DFT results

Within PBEsol, TeCl4 [C2/c] is found to have a conventional cell volume (80 atoms) of 2673 Å³. triclinic cesium iron tungsten oxide (Cs₃Fe₂W₉O₃₀) [P1, triclinic] was studied in r²SCAN+U, where its conventional cell volume equals 655.6 Å³, its number of atoms in the cell equals 44 and its volume per atom equals 14.90 Å³. Within PBEsol+D3(BJ), BeCd2Te3 [P3m1] is found to have a conventional cell volume (Z = 2) of 344.4 Å³. Within r²SCAN, tetragonal tin telluride (Sn₃Te) [P4/mmm, tetragonal] is found to have a conventional cell volume (4 atoms) of 120.2 Å³. Within r²SCAN, hexagonal Y₂Pt₃Zn intermetallic [P6₃/mmc, hexagonal] is found to have a conventional cell volume of 220.6 Å³ and a number of formula units Z of 2. hexagonal lutetium copper germanide (LuCuGe) [P6₃mc, hexagonal] was studied in PET-MAD-S 1.6 (machine-learned potential), where its conventional cell volume equals 105.6 Å³ and its number of atoms in the cell equals 6. orthorhombic tungsten rhenium oxide (W₃ReO₁₂) [Amm2, orthorhombic] was studied in PET-OMAD-S (machine-learned potential), where its conventional cell volume (Z = 2) equals 438.2 Å³ and its volume per atom equals 13.69 Å³. Within MACE-MPA-0 (machine-learned potential), rhombohedral Ta₆Co₇ intermetallic [R3̄m, rhombohedral] is found to have a conventional cell volume (hexagonal axes, Z = 3) of 537.1 Å³. Within r²SCAN, orthorhombic lunar caustic [P2₁2₁2, orthorhombic] is found to have a conventional cell volume of 130.5 Å³ and a number of atoms in the cell of 10. trigonal tantalum niobium chromium nitride (Ta₂NbCrN₄) [P3m1, trigonal] was studied in AM05 (remark: doubtful), where its conventional cell volume equals 96.38 Å³, its number of atoms in the cell equals 8 and its volume per atom equals 12.05 Å³. Within r²SCAN, monoclinic Ag₄CuNiSn₂ intermetallic [Pm, monoclinic] is found to have a conventional cell volume of 136.7 Å³ and a number of formula units Z of 1. Within PBE, orthorhombic lanthanum dititanate [Cmc2₁, orthorhombic] is found to have a conventional cell volume of 573.2 Å³, a number of formula units Z of 4 and a volume per atom of 13.03 Å³. Within PBEsol, hexagonal calcium rhodium germanide (CaRh₃Ge₂) [P6/mmm, hexagonal] is found to have a conventional cell volume (6 atoms) of 100.6 Å³. Within r²SCAN, Ba2RhAu3Sn4 [P-4m2] is found to have a conventional cell volume of 256.4 Å³, a number of formula units Z of 1 and a volume per atom of 25.64 Å³. Sc12Co5Al [Immm] was studied in r²SCAN, where its conventional cell volume equals 690.1 Å³, its number of formula units Z equals 2 and its volume per atom equals 19.17 Å³. Within r²SCAN+rVV10, NaTl2AsI6 [R3] is found to have a conventional cell volume (hexagonal axes, 30 atoms) of 1156 Å³. Within vdW-DF-cx, monoclinic niobium trisulphide [P2₁/m, monoclinic] is found to have a conventional cell volume of 141.8 Å³, a number of formula units Z of 2 and a volume per atom of 17.72 Å³. Within MS0, cubic MnFePtAl intermetallic [F4̄3m, cubic] is found to have a conventional cell volume of 206.9 Å³, a number of atoms in the cell of 16 and a volume per atom of 12.93 Å³. B2 TaRu was studied in PBE, where its conventional cell volume (2 atoms) equals 31.90 Å³. monoclinic copper hafnium telluride (Cu₂HfTe₃) [C2/m, monoclinic] was studied in r²SCAN, where its conventional cell volume equals 602.2 Å³ and its number of atoms in the cell equals 24. PbTe2 [I4/mcm] was studied in r²SCAN, where its conventional cell volume (Z = 4) equals 405.6 Å³. Within r²SCAN, orthorhombic Fe₇Ni intermetallic [Pmmm, orthorhombic] is found to have a conventional cell volume (Z = 1) of 93.08 Å³. ScCuAl4 [P4/mmm] was studied in r²SCAN, where its conventional cell volume (Z = 2) equals 188.9 Å³. Within r²SCAN, trigonal Ti₂Mn₄Al₃ intermetallic [P3̄m1, trigonal] is found to have a conventional cell volume (9 atoms) of 127.8 Å³ and a volume per atom of 14.20 Å³.